CoKLiO2 (P2_1/c) | DFT-r2SCAN | unit cell volume: 264.2 Å³ | number of formula units Z: 4
CoGa3Sc3Sn2 (P-62m) | DFT-r2SCAN | cell volume V: 170.8 Å³ | number of atoms in the cell: 9 | volume per atom: 18.98 Å³